DFT results

| Compound | Symmetry | Method | Result |
|---|---|---|---|
| Zr4C2AsS | P-6m2 | DFT (r2SCAN) | electrons per atom (filled shells, Zr 4d) 2.9; band centre from the Fermi level (filled shells, Zr 4d) -3.10 eV; electrons per atom (filled shells, C 2p) 3.3; band centre from the Fermi level (filled shells, C 2p) -3.10 eV; electrons per atom (filled shells, As 4s) 1.5; band centre from the Fermi level (filled shells, As 4s) -10.79 eV |
| Ba₂P₂O₇ | P1, triclinic | DFT (r2SCAN) | electrons per atom (filled shells, Ba 5p) 5.9; band centre from the valence band top (filled shells, Ba 5p) -10.17 eV; electrons per atom (filled shells, P 3p) 1.1; band centre from the valence band top (filled shells, P 3p) -4.82 eV; electrons per atom (filled shells, O 2p) 5.1; band centre from the valence band top (filled shells, O 2p) -2.37 eV |
| P11H3 | Cm | r2SCAN+rVV10 | electrons per atom (filled shells, P 3p) 3.3; band centre from the valence band top (filled shells, P 3p) -4.08 eV; electrons per atom (filled shells, H 1s) 0.8; band centre from the valence band top (filled shells, H 1s) -5.99 eV |
| VPd2Pt8 | C2/m | DFT (r2SCAN) | electrons per atom (filled shells, V 3d) 3.7; band centre from the Fermi level (filled shells, V 3d) -2.73 eV; electrons per atom (filled shells, Pd 4d) 9.3; band centre from the Fermi level (filled shells, Pd 4d) -2.80 eV; electrons per atom (filled shells, Pt 5d) 8.9; band centre from the Fermi level (filled shells, Pt 5d) -3.59 eV |
| Au₅Ge₂Sb₂ | C2/m, monoclinic | DFT (r2SCAN) | electrons per atom (filled shells, Sb 5s) 1.8; band centre from the Fermi level (filled shells, Sb 5s) -9.34 eV; electrons per atom (filled shells, Sb 5p) 3.4; band centre from the Fermi level (filled shells, Sb 5p) -3.54 eV |
| C8H7N9O8 | P-1 | r2SCAN+rVV10 | electrons per atom (filled shells, C 2p) 2.6; band centre from the valence band top (filled shells, C 2p) -4.93 eV; electrons per atom (filled shells, H 1s) 0.7; band centre from the valence band top (filled shells, H 1s) -5.23 eV; electrons per atom (filled shells, O 2p) 4.4; band centre from the valence band top (filled shells, O 2p) -2.85 eV |
| Ba₃Lu₂TcO₉ | P-3m1, trigonal | DFT (r2SCAN) | electrons per atom (filled shells, Tc 4d) 4.3; band centre from the Fermi level (filled shells, Tc 4d) -5.53 eV; electrons per atom (filled shells, O 2p) 5.0; band centre from the Fermi level (filled shells, O 2p) -3.10 eV |
| Ca4HgSn2 | R-3m | DFT (r2SCAN) | electrons per atom (filled shells, Hg 5d) 10; band centre from the Fermi level (filled shells, Hg 5d) -7.95 eV; electrons per atom (filled shells, Sn 5s) 1.7; band centre from the Fermi level (filled shells, Sn 5s) -7.16 eV; electrons per atom (filled shells, Sn 5p) 4.4; band centre from the Fermi level (filled shells, Sn 5p) -1.63 eV |
| V₇W | R-3m, rhombohedral | DFT (r2SCAN) | electrons per atom (filled shells, V 3d) 4.0; band centre from the Fermi level (filled shells, V 3d) -1.41 eV; electrons per atom (filled shells, W 5d) 5.2; band centre from the Fermi level (filled shells, W 5d) -2.30 eV |
| RbK2AlF6 | P21/c | DFT (r2SCAN) | electrons per atom (filled shells, F 2p) 5.8; band centre from the valence band top (filled shells, F 2p) -1.21 eV |
| CuF₂ | Pnma, orthorhombic | r2SCAN+U | electrons per atom (filled shells, Cu 3d) 9.1; band centre from the valence band top (filled shells, Cu 3d) -3.01 eV; electrons per atom (filled shells, F 2p) 5.7; band centre from the valence band top (filled shells, F 2p) -3.26 eV |
| Ba₂Cu₂Cd₂S₅ | C2/m, monoclinic | DFT (r2SCAN) | electrons per atom (filled shells, S 3p) 5.3; band centre from the valence band top (filled shells, S 3p) -3.08 eV |
| RuSbO₄ | I4₁md, tetragonal | DFT (r2SCAN) | electrons per atom (filled shells, Ru 4d) 6.2; band centre from the valence band top (filled shells, Ru 4d) -2.64 eV; electrons per atom (filled shells, Sb 5s) 0.8; band centre from the valence band top (filled shells, Sb 5s) -9.92 eV; electrons per atom (filled shells, Sb 5p) 1.1; band centre from the valence band top (filled shells, Sb 5p) -7.38 eV |
| Li₂Mn₃SbO₈ | P-1, triclinic | r2SCAN+U | electrons per atom (filled shells, Mn 3d) 4.9; band centre from the valence band top (filled shells, Mn 3d) -4.09 eV; electrons per atom (filled shells, Sb 5s) 0.7; band centre from the valence band top (filled shells, Sb 5s) -8.95 eV; electrons per atom (filled shells, Sb 5p) 1.1; band centre from the valence band top (filled shells, Sb 5p) -5.88 eV |
| ScMgPd₂Ga₂ | P-3m1, trigonal | DFT (r2SCAN) | electrons per atom (filled shells, Ga 4p) 2.6; band centre from the Fermi level (filled shells, Ga 4p) -2.86 eV |
| Hf₂TiN₃ | Immm, orthorhombic | DFT (r2SCAN) | electrons per atom (filled shells, Hf 5d) 2.3; band centre from the Fermi level (filled shells, Hf 5d) -5.05 eV; electrons per atom (filled shells, Ti 3d) 2.6; band centre from the Fermi level (filled shells, Ti 3d) -3.13 eV; electrons per atom (filled shells, N 2p) 4.2; band centre from the Fermi level (filled shells, N 2p) -5.67 eV |